Calculations on Mg3SiSe [R-3m] with r2SCAN+rVV10 yield a unit cell volume (hexagonal axes) of 679.8 Å³, a number of formula units Z of 6 and a volume per atom of 22.66 Å³.
With DFT (PBEsol), we obtain for rhombohedral MgLu₂CoO₆ [R3̄] a conventional cell volume (hexagonal axes, Z = 3) of 312.3 Å³.
Calculations on Sn2S3Se [C2/m] with r2SCAN+D3(BJ) yield a unit cell volume of 571.9 Å³, a number of formula units Z of 4 and a volume per atom of 23.83 Å³.
With PET-OMAD-S (machine-learned potential), we obtain for CuAgGa2Se4 [I-4] a volume of the unit cell of 365.9 Å³ and a number of atoms in the cell of 16.
Calculations on fcc VH₂ with DFT-LDA yield a unit cell volume of 70.63 Å³ and a number of atoms in the cell of 12.
Calculations on trigonal TaVN₂ [P3m1] with vdW-DF-C09 yield a volume of the conventional unit cell of 93.02 Å³ and a number of atoms in the cell of 8.
Calculations on rhombohedral In₃Al₂PSb₄ [R3m] with GAM yield a cell volume V (hexagonal axes, 30 atoms) of 985.1 Å³.
Calculations on 4H diamond (C) [P6₃/mmc] with DFT (PBEsol) yield a volume of the conventional unit cell (8 atoms) of 45.04 Å³.
With SevenNet-l3i5+D3(BJ) (machine-learned potential), we obtain for rhombohedral H₃OCl [R3m] a unit cell volume (hexagonal axes, Z = 3) of 173.1 Å³.
Calculations on orthorhombic Na₂CoFeF₈ [Cmmm] with r2SCAN+U yield a unit-cell volume (24 atoms) of 304.8 Å³.
With r2SCAN+rVV10, we obtain for monoclinic AsTeSe₄ [C2/m] a cell volume (Z = 2) of 300.7 Å³.
Calculations on Cd5HgS6 [P3m1] with r2SCAN meta-GGA yield a unit cell volume of 307.1 Å³ and a number of formula units Z of 1.
Calculations on tetragonal Ba₅Ca₂Nb₃O₁₅ [I4/m] with r2SCAN meta-GGA yield a unit cell volume of 1505 Å³, a number of formula units Z of 4 and a volume per atom of 15.05 Å³.
Calculations on PbSnO2 [P4mm] with rev-vdW-DF2 yield a cell volume V (4 atoms) of 75.92 Å³ and a volume per atom of 18.98 Å³.
Calculations on body-centered cubic Au with DFT (PBEsol) (remark: doubtful) yield a unit cell volume of 34.61 Å³ and a number of atoms in the cell of 2.
With BEEF-vdW, we obtain for trigonal GaB₂N₂Sb [P3m1] a unit cell volume (Z = 2) of 164.0 Å³.
With PBE+D3(BJ), we obtain for monoclinic PdTa₂S₄Te₂ [Cm] a unit-cell volume (Z = 2) of 376.6 Å³ and a volume per atom of 20.92 Å³.
Calculations on Na2MgBr2Cl2 [I4/mmm] with DFT (PBEsol) yield a unit cell volume (14 atoms) of 359.7 Å³.
Calculations on LiMo3Te6 [P-3m1] with PBE+D3(BJ) yield a unit cell volume (10 atoms) of 227.7 Å³.
With r2SCAN meta-GGA, we obtain for trigonal Ni₂Al₃Si [P3̄m1] a conventional cell volume of 190.1 Å³ and a number of formula units Z of 2.
Calculations on rhombohedral NaN₃ with MACE-MPA-0+D3(BJ) (machine-learned potential) yield a unit cell volume (hexagonal axes) of 185.1 Å³ and a number of formula units Z of 3.
With r2SCAN meta-GGA, we obtain for quadruple perovskite LaCu₃V₄O₁₂ a conventional cell volume of 396.8 Å³ and a number of atoms in the cell of 40.
Calculations on monoclinic Sc₃InO₆ [Pc] with DFT (PBEsol) yield a volume of the unit cell of 229.8 Å³ and a number of atoms in the cell of 20.
With MACE-MPA-0 (machine-learned potential), we obtain for rhombohedral CdSn₄S₅ [R3̄m] a conventional cell volume (hexagonal axes) of 726.6 Å³ and a number of formula units Z of 3.
With PET-MAD-S 1.6 (machine-learned potential), we obtain for cubic IrInAs [F4̄3m] a unit cell volume (Z = 4) of 235.6 Å³.
With r2SCAN meta-GGA, we obtain for orthorhombic Sr₂MgPd₂ [Immm] a cell volume V of 256.4 Å³, a number of atoms in the cell of 10 and a volume per atom of 25.64 Å³.
With r2SCAN meta-GGA, we obtain for trigonal RaBe₂As₂ [P3̄m1] a unit cell volume (Z = 1) of 108.1 Å³.
With GFN1-xTB (tight binding), we obtain for monoclinic InGa₅N₆ [Cm] a volume of the unit cell (24 atoms) of 326.1 Å³ and a volume per atom of 13.59 Å³.
With DFT-LDA, we obtain for rhombohedral InAlZnO₄ [R3m] a unit cell volume (hexagonal axes, 21 atoms) of 230.5 Å³.
With r2SCAN meta-GGA, we obtain for hexagonal YHf₃N₄ [P6₃/mmc] a unit cell volume of 195.7 Å³, a number of atoms in the cell of 16 and a volume per atom of 12.23 Å³.
Calculations on trigonal HfTiPtSe₆ [P3m1] with rVV10 yield a cell volume (9 atoms) of 212.5 Å³.
Calculations on monoclinic Ta₂CSe₂ [C2/m] with HSE06+D3(BJ) yield a unit-cell volume of 162.3 Å³ and a number of formula units Z of 2.